Computed values

At the DFT-r2SCAN level, NaRh6Si4 in P-6m2 shows a CIELAB lightness of 77, a redness (a*) of -2, a CIELAB yellow-blue coordinate b* of 1 and a C* of 2.
According to DFT-r2SCAN, Zn3Ir2Ni in No. 65 has a CIELAB lightness of 78, a redness (a*) of 0.00, a CIELAB yellow-blue coordinate b* of 3 and a C* of 4.
At the DFT-r2SCAN level, IrNiZrMg in No. 216 shows a CIELAB lightness of 70, a redness (a*) of -6, a CIELAB yellow-blue coordinate b* of 0.00 and a C* of 6.
At the DFT-r2SCAN level, Sr2Au3Zn4Al in P-4m2 shows a CIELAB lightness of 87, a redness (a*) of -1, a CIELAB yellow-blue coordinate b* of 4 and a C* of 4.
According to DFT-r2SCAN, InAuZr6 in No. 200 has a CIELAB lightness of 85, a redness (a*) of 5, a CIELAB yellow-blue coordinate b* of 5 and a C* of 7.
At the DFT-r2SCAN level, RhTcNaP2 in No. 119 shows a CIELAB lightness of 75, a redness (a*) of -5, a CIELAB yellow-blue coordinate b* of 4 and a C* of 6.
According to DFT-r2SCAN, In2ZnSr in No. 63 has a CIELAB lightness of 79, a redness (a*) of -1, a CIELAB yellow-blue coordinate b* of 1 and a C* of 2.